{"compound": "YMgZn17", "space_group": "R3m", "method": "r2SCAN", "orbital-resolved DOS at E_F for Y 4d (eV⁻¹ per Y atom)": 0.64, "orbital-resolved DOS at E_F for Zn 3d (eV⁻¹ per Zn atom)": 0.006}
{"compound": "hexagonal AlCo3Hf2(10-10) surface", "space_group": "P63/mmc", "system": "8.7 Å thick film", "method": "PBEsol", "surface energy γ [J/m2]": 2.7}
{"compound": "tetragonal GeSc", "space_group": "I41/amd", "method": "AM05", "density of electronic states g(E) within roughly 0.2 eV on either side of the Fermi level [states/eV per atom]": 0.705}
{"compound": "Eu2CrO3", "space_group": "Immm", "method": "r2SCAN+U", "maximum ρλ over the transport axes [×10⁻¹⁶ Ω m²]": 245}
{"compound": "orthorhombic P2Th", "space_group": "Pnma", "method": "r2SCAN", "electric field gradient V_zz at Th [×10²¹ V/m²]": 4.64, "electric field gradient asymmetry η at the thorium nucleus": 0.55, "modulus of the thorium nuclear quadrupole coupling e²Qq/h [MHz]": 349, "highest NQR transition frequency for Th [MHz]": 99.4}
{"compound": "orthorhombic Ca3MgTe4(010) surface", "space_group": "Cmmm", "method": "r2SCAN+rVV10", "surface energy γ [J/m2]": 0.4}
{"compound": "monoclinic CsO25P6Si2Ti3", "space_group": "C2/c", "method": "r2SCAN+U", "elastic tensor component C11 [GPa]": 107, "elastic tensor component C12 [GPa]": 4.2, "elastic tensor component C13 [GPa]": 37.4, "elastic tensor component C22 [GPa]": 105, "elastic tensor component C23 [GPa]": 35.3, "elastic tensor component C33 [GPa]": 130}
{"compound": "trigonal ordered Cs0.5K0.5ZnSb", "space_group": "P-3m1", "method": "r2SCAN+rVV10 shifted to the HSE06 gap", "static refractive index n(0)": 2.97, "high-frequency dielectric constant ε_∞": 8.85, "refractive index at 589 nm": 3.69, "long-wavelength birefringence": 0.971, "birefringence Δn at 589 nm": 1.503, "photon energy at which the direct absorption coefficient reaches 1 μm⁻¹ [eV]": 1.33}
{"compound": "OsBr2Cl2", "space_group": "Cmmm", "method": "HSE06", "calculated minimum direct band gap [eV]": 1.90}
{"compound": "KNaMgTe2", "space_group": "I-4m2", "method": "PET-OMat-S (machine-learned potential)", "volume [Å3/atom]": 35}
{"compound": "rhombohedral BiBr6Li2Rb", "space_group": "R-3", "method": "AM05", "volume [Å3/atom]": 34}
{"compound": "monoclinic MnPtSe4", "space_group": "C2/m", "method": "PBEsol+SOC", "remark": "not the ground state", "max. atomic spin moment m_s [Bohr magnetons]": 3.057, "highest atom-resolved orbital moment m_L in absolute value [Bohr magnetons]": 0.023}